formula, space group, functional, result
D023-ZrGa3, No. 139, DFT (r2SCAN), volume of the conventional unit cell 272.6 Å³; number of atoms in the cell 16; volume per atom 17.04 Å³
CuBiS2, Amm2, PET-OMat-S (machine-learned potential), unit cell volume (8 atoms) 164.4 Å³
Ba2CaTeO6, No. 225, DFT (r2SCAN), cell volume V 594.8 Å³; number of atoms in the cell 40
Zr2Sb2H, No. 115, DFT (r2SCAN), unit-cell volume 96.65 Å³; number of atoms in the cell 5